Simulation summary

At the DFT (r2SCAN) level, Sc₅AgS₈ in F4̄3m shows a CBM effective mass of 0.67 m0.
According to MGGAC, Mg₂SnSiAs₄ in I4̄ has a CBM effective mass of 0.48 m0.
According to DFT (r2SCAN), Ag₂Sc₂US₆ in C2/m has a CBM effective mass of 20.00 m0.
At the r²SCAN+rVV10 level, C₂₆H₃₄N₂O₄ in P1̄ shows a CBM effective mass of 49.00 m0.